Calculated properties

sulvanite-type Cu3VTe4 in P-43m, interstitial H, in the growth that favours it most | r2SCAN+rVV10 with HSE06 band edges | formation energy ΔE_f with the Fermi level at the center of the bandgap: 1.84 eV
Bi₄SiSe₇ in P3̄m1, bismuth vacancy defect, 2d position, fractional coordinates 1/3, 2/3, 0.15, growth conditions that best promote this defect | r2SCAN+rVV10 with HSE06 band edges (remark: further charges may be stable; By its imaginary polar vibration the perfect crystal would distort at 0 K, and these numbers are for the undistorted form) | formation energy ΔE_f with the Fermi level at the center of the bandgap: 0.58 eV
Sn3O4 in P21/c, Sn vacancy, site 4e at 0.33 0.0 0.71, in the growth that favours it most | r2SCAN+rVV10 with HSE06 band edges (remark: further charges may be stable) | formation energy ΔE_f with the Fermi level at the center of the bandgap: 3.67 eV
Zn₂Ti₃O₈ in P4₃32, fluorine-for-oxygen substitution, Wyckoff position 24e (0.11, 0.14, 0.39), at the chemical potential limit most favorable to the defect | r2SCAN with HSE06 band edges (remark: further charges may be stable) | formation energy ΔE_f with the Fermi level at the center of the bandgap: -1.10 eV
2H-MoS₂, molybdenum antisite on the sulfur site, in the growth limit that most favours this defect | r2SCAN+rVV10 with HSE06 band edges (remark: The perfect crystal gains by a distortion that a defect or a carrier set off in another calculation, so it is probably unstable at 0 K, and these numbers are for the undistorted form) | formation energy ΔE_f with the Fermi level at the center of the bandgap: 3.16 eV
γ-Y₂Si₂O₇, silicon vacancy defect, in the growth limit that most favours this defect | r2SCAN with HSE06 band edges | formation energy ΔE_f with the Fermi level at the center of the bandgap: 4.96 eV
GaGeTe in R3̄m, gallium vacancy defect, in the growth limit that most favours this defect | r2SCAN+rVV10 with HSE06 band edges (remark: further charges may be stable) | formation energy ΔE_f with the Fermi level at the center of the bandgap: 0.99 eV
AgGa₃As₂Se₂ in P4̄m2, nitrogen-for-selenium substitution, in the growth limit that most favours this defect | r2SCAN with HSE06 band edges | formation energy ΔE_f with the Fermi level at the center of the bandgap: 2.65 eV
SrTe₃O₈ in P4₂/m, carbon-for-oxygen substitution, Wyckoff 8k, (x, y, z) = (0.19, 0.59, 0.19), lowest defect E_f over the allowed chemical potential range | r2SCAN with HSE06 band edges (remark: further charges may be stable) | formation energy ΔE_f with the Fermi level at the center of the bandgap: 6.26 eV
sodalite-type Ca₄Al₆O₁₃, lanthanum-for-calcium substitution, in the growth limit that most favours this defect | r2SCAN with HSE06 band edges (remark: further charges may be stable) | formation energy ΔE_f with the Fermi level at the center of the bandgap: -1.23 eV
Cd₃BeS₄ in I4̄2m, native beryllium interstitial, in the growth limit that most favours this defect | r2SCAN with HSE06 band edges (remark: further charges may be stable) | formation energy ΔE_f with the Fermi level at the center of the bandgap: 0.96 eV
BN in P6₃/mmc, nitrogen antisite on the boron site, in the growth limit that most favours this defect | r2SCAN+rVV10 with HSE06 band edges (remark: further charges may be stable; The perfect crystal gains by a distortion that a defect or a carrier set off in another calculation, so it is probably unstable at 0 K, and these numbers are for the undistorted form) | formation energy ΔE_f with the Fermi level at the center of the bandgap: 5.95 eV
Al₃O₃N in R3̄m, nitrogen vacancy defect, in the growth limit that most favours this defect | r2SCAN with HSE06 band edges (remark: further charges may be stable) | formation energy ΔE_f with the Fermi level at the center of the bandgap: 1.18 eV
Cu₂O₃ in Fdd2, oxygen vacancy defect, 16b site (0.02, 0.33, 0.12), in equilibrium with the compound's decomposition products | r2SCAN with HSE06 band edges (remark: further charges may be stable) | formation energy ΔE_f with the Fermi level at the center of the bandgap: -0.47 eV
ordered CdTe₀.₅Se₀.₅ in I4̄2d, nitrogen-for-selenium substitution, in the growth limit that most favours this defect | r2SCAN+rVV10 with HSE06 band edges | formation energy ΔE_f with the Fermi level at the center of the bandgap: 2.79 eV
Bi2Pt2O7 in Fd-3m, Pr on Bi's site, in equilibrium with the phases into which the crystal would decompose | r2SCAN with HSE06 band edges | formation energy ΔE_f with the Fermi level at the center of the bandgap: 0.01 eV